Crystal & Space group & Theory & σ$_{abs}$/V for a small spherical nanoparticle in water at λ = 400–700 nm [μm²/μm³] & σ$_{abs}$/V for a small spherical nanoparticle in water at λ = 700–1350 nm [μm²/μm³] \\
\hline
Ir$_{3}$Sc$_{2}$Si & P6$_{3}$/mmc, #194 & r2SCAN & 12 & 4.5 \\